Simulation summary

## CaH2GeO4 in I-42d
DFT-r2SCAN results
volume of the conventional unit cell: 327.0 Å³
number of atoms in the cell: 32

## LaTaO4 in C2/m
PET-OMat-S+D3(BJ) (machine-learned potential) results
volume of the conventional unit cell (24 atoms): 402.0 Å³

## Cs2CaF4 in I4/mmm
r2SCAN0 results
volume of the conventional unit cell (14 atoms): 296.8 Å³

## B2AsP in Pna21
r2SCAN+rVV10 results
volume of the conventional unit cell: 201.0 Å³
number of formula units Z: 4

## SrAg2 in P6/mmm
PET-OMat-S (machine-learned potential) results
volume of the conventional unit cell (3 atoms): 82.13 Å³

## YPt4Zn in F-43m
DFT-PBEsol results
volume of the conventional unit cell (Z = 4): 414.5 Å³

## ordered Ga0.75In0.25P0.75Sb0.25 in Amm2
GFN1-xTB (tight binding) results
volume of the conventional unit cell: 389.7 Å³
number of atoms in the cell: 16

## MgIn4 in P4/mmm
DFT-r2SCAN results
volume of the conventional unit cell: 493.8 Å³
number of formula units Z: 4

## Pt5In3 in Pbam
DFT-PBEsol results
volume of the conventional unit cell: 265.9 Å³
number of atoms in the cell: 16

## Co3PtNi4 in P4/mmm
EAM (force field) results
volume of the conventional unit cell: 91.21 Å³
number of formula units Z: 1

## C2H6Cl5TaS in Cmc21
SevenNet-0+D3(BJ) (machine-learned potential) results
volume of the conventional unit cell: 1036 Å³
number of atoms in the cell: 60
volume per atom: 17.27 Å³

## CeCoSb2 in P4/nmm
PET-OMat-S (machine-learned potential) results
volume of the conventional unit cell: 182.6 Å³
number of formula units Z: 2

## SrMgCl4 in I41/a
DFT-r2SCAN results
volume of the conventional unit cell (24 atoms): 626.2 Å³

## InGaN2 in R3m
PET-OMat-S (machine-learned potential) results
volume of the conventional unit cell (hexagonal axes): 166.9 Å³
number of formula units Z: 3
volume per atom: 13.91 Å³

## MgLiCuSnS4 in I-4
DFT-PBEsol results
volume of the conventional unit cell (Z = 2): 335.0 Å³

## YScP2 in P4/mmm
DFT-r2SCAN results
volume of the conventional unit cell: 84.02 Å³
number of formula units Z: 1

## zinc-blende AlP
DFT-PBEsol results
volume of the conventional unit cell: 163.6 Å³
number of atoms in the cell: 8

## FeCu8 in I4/mmm
DFT-r2SCAN results
volume of the conventional unit cell (18 atoms): 208.6 Å³

## NbTi2C3 in P-3m1
DFT-r2SCAN results
volume of the conventional unit cell (6 atoms): 63.14 Å³

## Pt2P in P4/mmm
SCAN+rVV10 results
volume of the conventional unit cell (Z = 1): 45.82 Å³
volume per atom: 15.27 Å³

## Mo2MnB2 in P4/mbm
r2SCAN+rVV10 results
volume of the conventional unit cell (10 atoms): 106.0 Å³

## Cr2SbTe in P-6m2
MACE-MPA-0 (machine-learned potential) results
volume of the conventional unit cell (Z = 1): 89.40 Å³
volume per atom: 22.35 Å³

## Cs2AuAlI6 in P4/mmm
PET-OMat-S (machine-learned potential) results
volume of the conventional unit cell (Z = 1): 412.0 Å³

## BaSrPd2P2 in P-3m1
DFT (LDA) results
volume of the conventional unit cell: 131.8 Å³
number of formula units Z: 1
volume per atom: 21.97 Å³